Computed values

orthorhombic Mg$_5$Tl$_3$ (Cmmm, no. 65) by DFT (r2SCAN) -> formation enthalpy 0.0 eV atom⁻¹
In(NH3)F3 (Aem2) by r2SCAN+rVV10 -> energy above the convex hull 0.0 meV per atom, cohesion energy 3.81 eV atom⁻¹, density 3.69 g/cm^3